CaGa2 (No. 166); LDA; volume of the conventional unit cell (hexagonal axes): 204.1 Å³; number of formula units Z: 3
Ba3IrO5 (No. 71); GGA-PBEsol; unit cell volume: 294.9 Å³; number of formula units Z: 2